DFT results

MEAM (force field) predicts that monoclinic Fe3Ni7 [C2/m] (biaxially strained by +1.5% in the (001) plane) has an E_strained − E_unstrained of 4.944 meV per atom and a ⟨σ∥⟩ (tension positive) of 4.598 GPa. PBEsol gives Tl2Ti2O7 [C2/m] a direction-averaged optical dielectric constant of 5.433 and a polarization-averaged long-wavelength refractive index of 2.331. r2SCAN+rVV10 predicts that C10H24BrN2NaO5 [C2] has a CBM effective mass of 5.70 mₑ. r2SCAN gives rhombohedral LuHCl [R-3m] an a-axis plasma energy of 1.9 eV and a c-axis plasma frequency of 0.25 eV. r2SCAN+U+rVV10 predicts that CuFeO(OH)2F [P1] (remark: the magnetic order is undecided) has a largest atomic magnetic moment of 3.92 μB, a μ_0M_s of 0.00 T and an E(lowest non-FM order) − E(FM) of -75 meV per magnetic atom. r2SCAN predicts that hexagonal LaPtSn [P-62m] has a nearest-neighbour Pt–Sn distance of 2.84 Å and a nearest-neighbour La–Pt distance of 3.13 Å. r2SCAN gives tetragonal TiVRh6 [P4/mmm] an imaginary dielectric function ε2 (interband only) at 3 eV of 25 and an imaginary dielectric function ε2 (interband only) at 5 eV of 6.1. r2SCAN+rVV10 predicts that amorphous H50Si30N20 at 1.970 g/cm³ (remark: a learned potential made the glass) has an ion-clamped dielectric constant of 3.84 and a relative permittivity εr (static) of 5.90. r2SCAN with HSE06 band edges gives a vacant B site in monoclinic RbBS3 [P21/c] (remark: further charges may be stable) a free-to-bound emission linewidth at 300 K (electron capture in charge state 0) of 0.49 eV. r2SCAN gives a Be atom occupying a Ge lattice site in L12 Ni3Ge [Pm-3m] (site fraction 1/8) an a of 3.518 Å, a mean dopant-site bond length (CN = 12) of 2.447 Å and a change in cell volume per atom of -1.246 %. r2SCAN gives orthorhombic ruthenium tetraboride(110) surface [Pmmn] an E_vac − EF of 5.4 eV. r2SCAN+D4 gives the (0001) surface of HfS2 [P63/mmc] an E_vac − E_VBM of 7.0 eV. r2SCAN with HSE06 band edges predicts that a vacant P site in cubic GaAl3P4 [P-43m] (at the chemical potential limit most favorable to the defect) (remark: further charges may be stable) has a formation energy at the VBM for charge state +3 of 1.13 eV, a formation energy at the VBM for charge state +2 of 1.55 eV, a formation energy at the VBM for charge state +1 of 1.93 eV, a formation energy at the VBM for charge state 0 of 3.48 eV, a formation energy at the VBM for charge state -1 of 5.10 eV and a formation energy at the VBM for charge state -2 of 7.66 eV. r2SCAN gives hexagonal HfNb2AlC2 [P63/mmc] a plasma frequency of 3.78 eV, a Fermi velocity vF (rms) of 5.51 ×10⁵ m/s, a resistivity–mean free path product (ρλ) of 19.4 ×10⁻¹⁶ Ω m², a lowest plasma frequency ωp of 1.89 eV, a largest principal plasma frequency of 4.43 eV and a ρ0λ along the best axis of 14.5 ×10⁻¹⁶ Ω m². HSE06 gives C2H3N5O2 [P212121] a calculated minimum direct band gap of 5.11 eV and a calculated band gap in the presence of spin-orbit coupling of 5.00 eV. HSE06 gives monoclinic Sc4SbTe4 [C2/m] (uniaxial ε_[001] = -3%, ε⊥ = 0) a calculated E_gap of 0.0 eV.